We ran r2SCAN+rVV10 on Ba3SrTe2Se2 (Pm) and found that its conventional cell volume is 304.2 Å³ and its number of atoms in the cell is 8.

When SbTe₃ (P4/mmm, #123) is calculated with N12, the conventional cell volume (4 atoms) is 123.2 Å³.

When Pu₃Ru (Pnma, #62) is calculated with DFT (PBE), the conventional cell volume (Z = 4) is 398.4 Å³.

We ran PBE+D3(BJ) on BiSb₃SeTe₅ (Cm, #8) and found that its conventional cell volume is 607.3 Å³ and its number of atoms in the cell is 20.

When SrI2 (C2/m) is calculated with r2SCAN+rVV10, the conventional cell volume (Z = 10) is 1672 Å³.

When α-ditantalum carbide (P3̄m1, #164) is calculated with revPBE, the conventional cell volume is 42.30 Å³ and the number of formula units Z is 1.

We ran DFT (PBE) on PrVSb₃ (Pbcm, #57) and found that its conventional cell volume is 509.4 Å³ and its number of formula units Z is 4.

When LaCdAsO (P4/nmm) is calculated with r2SCAN+rVV10, the conventional cell volume is 163.4 Å³ and the number of atoms in the cell is 8.

We ran r2SCAN+rVV10 on HgCdTeSe (R3m, #160) and found that its conventional cell volume (hexagonal axes) is 379.2 Å³ and its number of formula units Z is 3.

When thallium tetrafluoroaluminate (C2/c, #15) is calculated with r2SCAN meta-GGA, the conventional cell volume (Z = 4) is 326.9 Å³.

When PdAu₂ (C2/m, #12) is calculated with r2SCAN meta-GGA, the conventional cell volume is 199.9 Å³, the number of formula units Z is 4 and the volume per atom is 16.66 Å³.

We ran r2SCAN+rVV10 on NaAcCl₄ (I4₁/amd, #141) and found that its conventional cell volume (Z = 4) is 663.4 Å³ and its volume per atom is 27.64 Å³.

When zirconium(IV) silicate (R3̄m, #166) is calculated with rigid-ion Morse (force field), the conventional cell volume (hexagonal axes, 18 atoms) is 175.5 Å³ and the volume per atom is 9.749 Å³.

When pyrite-type osmium diselenide is calculated with DFT (PBEsol), the conventional cell volume is 209.9 Å³, the number of formula units Z is 4 and the volume per atom is 17.49 Å³.

When BaMg(SO₄)₂ (P3̄, #147) is calculated with r2SCAN meta-GGA, the conventional cell volume (Z = 1) is 162.0 Å³ and the volume per atom is 13.50 Å³.

We ran SevenNet-0 (machine-learned potential) on anatase TiO2 (I41/amd) and found that its conventional cell volume is 140.9 Å³, its number of formula units Z is 4 and its volume per atom is 11.74 Å³.